Computed values

Within r2SCAN with HSE06 band edges, nitrogen replacing sulfur (N(S)) in Dy2 O1 S2 in Pnma, orthorhombic (Wyckoff 4c, x = 0.4, y = 0.25, z = 0.01, in the chemical potential limit that most favors the defect) (remark: further charges may be stable) is found to have a formation energy in the +1 charge state with the Fermi level at the valence band maximum of 3.58 eV, a formation energy in the 0 charge state with the Fermi level at the valence band maximum of 2.74 eV and a formation energy in the -1 charge state with the Fermi level at the valence band maximum of 3.50 eV. Within r2SCAN with HSE06 band edges, an interstitial hydrogen atom (H(i)) in Na1 O8 Ta3 in Ibam, orthorhombic (Δμ at the growth limit of lowest defect ΔHf) (remark: further charges may be stable) is found to have a formation energy in the +1 charge state with the Fermi level at the valence band maximum of -1.81 eV and a formation energy in the -1 charge state with the Fermi level at the valence band maximum of 6.44 eV. Within r2SCAN with HSE06 band edges, a vacant silicon site (Va(Si)) in Ge7 Si25 in P1, triclinic (1a site at x = 0.87, y = 0.88, z = 0.13, growth conditions giving the lowest defect formation energy) (remark: further charges may be stable) is found to have a formation energy in the -1 charge state with the Fermi level at the valence band maximum of 3.88 eV, a formation energy in the -2 charge state with the Fermi level at the valence band maximum of 4.76 eV and a formation energy in the -3 charge state with the Fermi level at the valence band maximum of 6.17 eV. Sn on As's site in LiAsSe2 in Cc (in the growth that favours it most) was studied in r2SCAN with HSE06 band edges, where its formation energy in the 0 charge state with the Fermi level at the valence band maximum equals 0.78 eV and its formation energy in the -1 charge state with the Fermi level at the valence band maximum equals 1.48 eV. Within r2SCAN with HSE06 band edges, interstitial Al in β-Ga2O3 in C2/m (in the growth that favours it most) (remark: further charges may be stable) is found to have a formation energy in the +3 charge state with the Fermi level at the valence band maximum of -6.06 eV. Within r2SCAN with HSE06 band edges, a vacant oxygen site (Va(O)) in Bi1 Mg2 O6 P1 in Pnma, orthorhombic (8d site (0.0, 0.5, 0.83), growth conditions most favorable to the defect) (remark: further charges may be stable) is found to have a formation energy in the +2 charge state with the Fermi level at the valence band maximum of -3.39 eV, a formation energy in the +1 charge state with the Fermi level at the valence band maximum of -0.50 eV and a formation energy in the 0 charge state with the Fermi level at the valence band maximum of 2.14 eV. Within r2SCAN with HSE06 band edges, interstitial H in Mg3MoN4 in Pmn21 (in the growth that favours it most) is found to have a formation energy in the +1 charge state with the Fermi level at the valence band maximum of -0.84 eV, a formation energy in the 0 charge state with the Fermi level at the valence band maximum of 2.38 eV and a formation energy in the -1 charge state with the Fermi level at the valence band maximum of 5.07 eV. A vacant sulfur site (Va(S)) in Al1 Cu2 Ga1 S2 Se2 in C2, monoclinic (Δμ at the growth limit of lowest defect ΔHf) was studied in r2SCAN with HSE06 band edges, where its formation energy in the +2 charge state with the Fermi level at the valence band maximum equals 1.27 eV, its formation energy in the +1 charge state with the Fermi level at the valence band maximum equals 2.59 eV, its formation energy in the 0 charge state with the Fermi level at the valence band maximum equals 1.97 eV, its formation energy in the -1 charge state with the Fermi level at the valence band maximum equals 3.51 eV, its formation energy in the -2 charge state with the Fermi level at the valence band maximum equals 5.39 eV and its formation energy in the -3 charge state with the Fermi level at the valence band maximum equals 7.84 eV. Aluminum replacing zinc (Al(Zn)) in Cd1 Mg6 O8 Zn1 in P4/mmm, tetragonal (Δμ at the growth limit of lowest defect ΔHf) was studied in r2SCAN with HSE06 band edges (remark: further charges may be stable), where its formation energy in the +1 charge state with the Fermi level at the valence band maximum equals -1.33 eV and its formation energy in the 0 charge state with the Fermi level at the valence band maximum equals 1.61 eV. Within r2SCAN with HSE06 band edges, lithium replacing mercury (Li(Hg)) in Hg1 Na2 O2 in I4/mmm, tetragonal (Δμ at the growth limit of lowest defect ΔHf) (remark: further charges may be stable) is found to have a formation energy in the -1 charge state with the Fermi level at the valence band maximum of 2.88 eV. A vacant nickel site (Va(Ni)) in Ag1 Ni1 S3 Sb1 in P2_12_12_1, orthorhombic (Δμ at the growth limit of lowest defect ΔHf) was studied in r2SCAN with HSE06 band edges (remark: further charges may be stable), where its formation energy in the +2 charge state with the Fermi level at the valence band maximum equals 1.27 eV, its formation energy in the 0 charge state with the Fermi level at the valence band maximum equals 1.38 eV and its formation energy in the -2 charge state with the Fermi level at the valence band maximum equals 2.99 eV. Within r2SCAN+rVV10 with HSE06 band edges, a bromine-on-chlorine antisite (Br(Cl)) in Br1 Cl3 Mg2 in R-3m, rhombohedral (Δμ at the growth limit of lowest defect ΔHf) is found to have a formation energy in the +1 charge state with the Fermi level at the valence band maximum of -0.79 eV and a formation energy in the 0 charge state with the Fermi level at the valence band maximum of 0.00 eV.